DFT results

* tetragonal Ti₂Si (I4/mcm): PBEsol+DMFT γel 4.053 mJ/(mol K²)
* Ta2TiSiC4 (P3m1), -2% biaxial strain in the (10-10) plane: PBEsol+DMFT γel 9.904 mJ/(mol K²)
* hexagonal RuZr₂Si₃ (P6₃/mmc): PBEsol+DMFT γel 9.246 mJ/(mol K²)
* alpha-VIr (Cmmm): PBEsol+DMFT γel 4.724 mJ/(mol K²)
* rhombohedral MoHf₄ (R3̄m): PBEsol+DMFT γel 9.740 mJ/(mol K²)
* monoclinic WNbTaHfSi₂ (Cm): PBEsol+DMFT γel 7.116 mJ/(mol K²)
* orthorhombic VHf₂Si₂Ge (Cmmm): PBEsol+DMFT γel 11.694 mJ/(mol K²)
* tetragonal Zr₂Ti₂O (P4/mmm), +0.8% biaxial strain parallel to (110): PBEsol+DMFT γel 15.625 mJ/(mol K²)
* tetragonal Cu₄Ni₄Rh (I4/mmm): PBEsol+DMFT γel 51.822 mJ/(mol K²)
* rhombohedral NiSe (R3̄m), 2D sheet, number of layers: 2: PBEsol+DMFT γel 5.290 mJ/(mol K²)
* tetragonal GaNiMg (I4mm): PBEsol+DMFT γel 2.748 mJ/(mol K²)
* monoclinic CuRhTe₄ (P2/m), external pressure of 8 GPa: PBEsol+DMFT γel 6.246 mJ/(mol K²)
* monoclinic MoO₂I₂ (C2/c), external pressure of 6 GPa: PBEsol+DMFT γel 1.780 mJ/(mol K²)
* hexagonal TiGe (P6₃/mmc): PBEsol+DMFT γel 2.024 mJ/(mol K²)
* orthorhombic CoMn (Cmmm): PBEsol+DMFT (remark: not the ground state) γel 20.30 mJ/(mol K²)
* CsCl-type AlFe: PBEsol+DMFT γel 11.208 mJ/(mol K²)
* triclinic MnRh₂Se₆ (P1̄): PBEsol+DMFT γel 35.964 mJ/(mol K²)
* orthorhombic TaTi₂Si₆ (C222): PBEsol+DMFT γel 6.822 mJ/(mol K²)
* NiAu2Ga2 (P3m1): PBEsol+DMFT γel 5.545 mJ/(mol K²)
* W₃Ta₂, (001)-oriented film, thickness ≈ 8 Å, indexed as {100} in the underlying cubic cell, Mo substituted for the outermost W: PBEsol+DMFT γel 17.450 mJ/(mol K²)
* rhombohedral Ni₂PdCo (R3̄m): PBEsol+DMFT γel 71.64 mJ/(mol K²)
* trigonal MoZrGeS₆ (P3m1): PBEsol+DMFT γel 5.238 mJ/(mol K²)
* trigonal Co₅Ir₂Pt₃ (P3m1), +1.5% biaxial strain parallel to (0001): PBEsol+DMFT γel 168.6 mJ/(mol K²)
* tetragonal PdMoTa₂ (P4/mmm): PBEsol+DMFT γel 7.940 mJ/(mol K²)
* orthorhombic Ni₃Sr₂ (Cmce), (110) surface plane, 6.7 Å thick: PBEsol+DMFT γel 25.145 mJ/(mol K²)
* tetragonal RhIrBaP₂ (I4̄m2), (100) surface plane, 3.9 Å thick: PBEsol+DMFT γel 18.425 mJ/(mol K²)
* Zr2VMoGa2 (P-4m2): PBEsol+DMFT γel 9.906 mJ/(mol K²)
* B11 AuTi (P4/nmm): PBEsol+DMFT γel 2.904 mJ/(mol K²)
* rhombohedral Ti₃TaO₈ (R3̄): PBEsol+DMFT γel 31.43 mJ/(mol K²)
* TiW3CN3 (Amm2): PBEsol+DMFT γel 8.000 mJ/(mol K²)
* monoclinic NbSb₄ (C2/c): PBEsol+DMFT γel 6.420 mJ/(mol K²)
* orthorhombic Ru₄Ir₃ (Imm2): PBEsol+DMFT γel 16.989 mJ/(mol K²)